First-principles data

Na3BaSr2As2P (Amm2) was studied in r²SCAN + SOC, where its magnitude of the valence-band spin splitting equals 0.00 meV, its α (VB spin splitting) equals 0.11 eV Å and its energy separation of the spin-split conduction bands equals 0.00 meV. post-perovskite PtCaO3 was studied in r²SCAN + SOC, where its magnitude of the valence-band spin splitting equals 0.00 meV, its α (VB spin splitting) equals 0.00 eV Å, its energy separation of the spin-split conduction bands equals 0.00 meV and its conduction-band spin-splitting coefficient α equals 0.00 eV Å. Sn2Pd2NbSc (Pmn2_1) was studied in r²SCAN + SOC, where its magnitude of the valence-band spin splitting equals 0.00 meV, its α (VB spin splitting) equals 0.06 eV Å, its energy separation of the spin-split conduction bands equals 9 meV and its conduction-band spin-splitting coefficient α equals 0.22 eV Å. Within r²SCAN + SOC, Ga2Zn3Se6 (R3) is found to have a magnitude of the valence-band spin splitting of 13 meV, an α (VB spin splitting) of 0.23 eV Å and an energy separation of the spin-split conduction bands of 0.00 meV.